First-principles data

r²SCAN+U gives Na3Cr5O8 (R-3m) a unit cell volume (hexagonal axes, 48 atoms) of 503.5 Å³.
DFT-PBEsol gives tetragonal ZrTa3Cr8 (P-4m2, No. 115) a volume of the conventional unit cell of 164.5 Å³ and a number of formula units Z of 1.
HSEsol predicts that tetragonal BaAg2SiSe4 (I-42m, No. 121) has a volume of the conventional unit cell (16 atoms) of 406.4 Å³.
DFT-PBEsol predicts that tetragonal Nb5Ni (P4/mmm, No. 123) has a unit cell volume of 97.92 Å³ and a number of formula units Z of 1.
rSCAN gives AuB (P4/nmm) a cell volume V (4 atoms) of 50.07 Å³.
PET-MAD-S 1.6 (machine-learned potential) gives triclinic ZnAlGaSe2STe (P1, No. 1) a unit cell volume of 175.7 Å³ and a number of formula units Z of 1.
DFT (r2SCAN) predicts that cubic ScPt6In (Fm-3m, No. 225) has a unit cell volume of 510.7 Å³, a number of atoms in the cell of 32 and a volume per atom of 15.96 Å³.
DFT (r2SCAN) gives cubic TbB12 (Fm-3m, No. 225) a volume of the conventional unit cell of 421.2 Å³ and a number of atoms in the cell of 52.
DFT-PBEsol predicts that In4BAs3Sb2 (Cm) has a conventional cell volume of 536.8 Å³ and a number of atoms in the cell of 20.
DFT (r2SCAN) predicts that orthorhombic Ba3In2Si2 (Immm, No. 71) has a unit cell volume (Z = 2) of 477.1 Å³.
Tersoff (force field) gives hexagonal-diamond Ge (P63/mmc) a volume of the conventional unit cell (4 atoms) of 90.50 Å³.
HISS predicts that B19 TiPd (Pmma, No. 51) has a cell volume (4 atoms) of 61.25 Å³.
DFT-PBEsol predicts that orthorhombic Co4CuRhAl2 (Cmmm, No. 65) has a unit cell volume of 182.8 Å³, a number of formula units Z of 2 and a volume per atom of 11.43 Å³.
DFT-PBE gives rhombohedral Ga2AlInO6 (R3, No. 146) a cell volume V (hexagonal axes) of 312.8 Å³ and a number of formula units Z of 3.
r²SCAN+SOC predicts that HfBi2 (P4/nmm) has a volume of the conventional unit cell of 162.2 Å³ and a number of formula units Z of 2.
PET-OMat-S (machine-learned potential) predicts that orthorhombic LaZn4 (Cmcm, No. 63) has a volume of the unit cell of 397.7 Å³ and a number of formula units Z of 4.
DFT (r2SCAN) gives HfNb2Rh6Zn3 (Immm) a unit cell volume of 354.9 Å³ and a number of formula units Z of 2.
hybrid DFT (HSE06) predicts that Rb2Pt (Fm-3m) has a unit cell volume of 505.3 Å³, a number of atoms in the cell of 12 and a volume per atom of 42.11 Å³.
MS0 predicts that hexagonal RaO (P6_3/mmc, No. 194) has a unit cell volume of 89.06 Å³ and a number of atoms in the cell of 4.
DFT (r2SCAN) predicts that cubic Ti6Ta2Co17Al6Si (Fm-3m, No. 225) has a unit cell volume (128 atoms) of 1573 Å³.
r²SCAN+rVV10 gives monoclinic Cs2MnRhS4 (C2/c, No. 15) a conventional cell volume (Z = 4) of 888.3 Å³.
r²SCAN+D4 predicts that rhombohedral Cd2PCl (R3m, No. 160) has a volume of the unit cell (hexagonal axes, Z = 3) of 330.2 Å³ and a volume per atom of 27.52 Å³.
DFT (r2SCAN) predicts that alpha-FeSi2 has a conventional cell volume of 36.66 Å³, a number of formula units Z of 1 and a volume per atom of 12.22 Å³.
DFT-PBEsol gives tetragonal In2GaAs3 (I-4m2, No. 119) a conventional cell volume of 316.1 Å³, a number of formula units Z of 2 and a volume per atom of 26.34 Å³.